Simulation summary

r2SCAN with spin-orbit coupling, by independent particles and with the shift to HSE06's gap gives Bi$_{2}$Li$_{2}$RbSbTe$_{3}$Se$_{3}$ (C2/m, monoclinic) (gap: HSE06, wavelength: 500, thickness: 500) a spread in the absorption edge across light polarizations with SOC of 0.31 eV, an absorption coefficient α at λ = 500 nm (SOC included) of 35.21 per μm, an upper limit of solar power conversion efficiency (PCE) for a 500 nm film with SOC included of 24.5 % and a high-frequency dielectric constant in the independent-particle approximation with spin-orbit coupling of 11.86.